{"compound": "lanthanum zirconium oxide La4Zr3O12", "space_group": "P1", "method": "r2SCAN meta-GGA", "K_0 [GPa]": 111}